First-principles data

According to r²SCAN+U, rhombohedral Pu₂NaBr₆ (R3, rhombohedral) has a ΔE_hull of 20 meV/atom and a density ρ of 5.02 g/cm^3. At the r2SCAN meta-GGA level, orthorhombic Ga₂SrB₂O₇ (Cmcm, orthorhombic) shows a wavenumber of the most intense Raman band of 466 cm⁻¹, an area percentage of the strongest Raman peak of 44, an absolute Raman efficiency of the dominant peak of 76 ×10⁻⁹ per cm per sr, a total Raman scattering efficiency of 170 ×10⁻⁹ per cm per sr and an average high-frequency dielectric constant ε∞ of 3.00. At the r²SCAN with HSE06 band edges level, an O vacancy (V_O) in hexagonal BABF (P6̄2c, hexagonal) (optimal growth conditions for forming the defect) (remark: further charges may be stable) shows a charge-state +2 formation energy (EF at the VB maximum) of -5.80 eV, a charge-state +1 formation energy (EF at the VB maximum) of -1.55 eV, a charge-state 0 formation energy (EF at the VB maximum) of 2.01 eV and a charge-state -1 formation energy (EF at the VB maximum) of 9.52 eV. According to HSE06 hybrid DFT, tetragonal SrCs₂H₄ (I4/mmm, tetragonal) has a computed energy gap of 3.9 eV. According to HSE06 hybrid DFT, monoclinic Li₂Cu₃Se₄O₁₄ (C2/c, monoclinic) has a computed smallest direct band-gap energy Eg,dir of 4.17 eV. According to r2SCAN meta-GGA, hexagonal TaHfB₄ (P6/mmm, hexagonal) has a partial DOS of Hf 5d states at EF per eV and Hf atom of 0.32, a partial DOS of Ta 5d states at EF per eV and Ta atom of 0.53 and a partial DOS of B 2p states at EF per eV and B atom of 0.084. According to PBEsol+SOC, tetragonal W₇Ta (P4/mmm, tetragonal) has a ħω_ph at 50% of cumulative ρ(77 K) of 20 meV. According to r²SCAN+rVV10 with HSE06 band edges, a Mo vacancy (V_Mo) in orthorhombic magnesium telluromolybdate (P2₁2₁2, orthorhombic) (optimal growth conditions for forming the defect) has a charge-state +2 formation energy (EF at the VB maximum) of 3.27 eV, a charge-state +1 formation energy (EF at the VB maximum) of 4.35 eV, a charge-state 0 formation energy (EF at the VB maximum) of 5.58 eV, a charge-state -1 formation energy (EF at the VB maximum) of 7.39 eV, a charge-state -2 formation energy (EF at the VB maximum) of 8.98 eV and a charge-state -3 formation energy (EF at the VB maximum) of 12.48 eV.